First-principles data

Compound  Symmetry  System  Method  Remark  Result
YPSe2S2  P-1  -  r2SCAN+rVV10  -  m*_DOS,h 2.2 m₀; Nv at 300 K 8.4e+19 cm⁻³; E(VB) − E(VB−1) 0.00 eV
AuZn on CdS(0001)  -  -  r2SCAN with HSE06 band edges  this method failed its lab check  n-type barrier height 0.26 eV; p-type barrier height 1.91 eV
amorphous InGaZnO4  -  interstitial Ru, mean over sites, Fermi level at the valence band's top, against hcp Ru  DFT (r2SCAN)  the same calculation in HSE06 failed its lab check; a learned potential made the glass  defect formation energy (q = +3) -1.71 eV; defect formation energy (q = +2) -0.51 eV; defect formation energy (q = +1) 1.63 eV
Nd2GaTe  Cmcm  -  DFT (r2SCAN)  -  density ρ 6.87 g/cm3; energy relative to the most stable decomposition products 18 meV per atom; Fermi-level density of states 0.51 per eV per atom